* CaLa3Pt3 (R-3): r2SCAN mean Bader atomic volume of calcium 14.4 Å^3, mean Bader atomic volume of lanthanum 25.6 Å^3, mean Bader atomic volume of platinum 36.3 Å^3